First-principles data

## Li4CuPBrCl in Imm2
optPBE-vdW results
formation energy from the elements: -1.1 eV per atom

## Zr2Ni3Pd6Sn in P63/mmc
r2SCAN results
formation energy from the elements: -0.5 eV per atom

## AgBiS2 in C2/c
r2SCAN results
formation energy from the elements: -0.3 eV per atom
experimental value: AgBiS2 (phase not stated): formation enthalpy = -118.6 kJ/mol (298 K, EMF)

## MgAlB4 in P6/mmm
r2SCAN+D3(BJ) results
remark: doubtful: it includes the strain energy of another functional's geometry
formation energy from the elements: -0.2 eV per atom

## BaMgInGe2 in I-4m2
r2SCAN results
formation energy from the elements: -0.5 eV per atom

## V2Au3P3 in R-3m
r2SCAN+rVV10 results
formation energy from the elements: -0.4 eV per atom

## SrCa2(PO4)2 in R-3m
r2SCAN results
formation energy from the elements: -3.1 eV per atom

## WAl in Fd-3m
r2SCAN results
formation energy from the elements: -0.1 eV per atom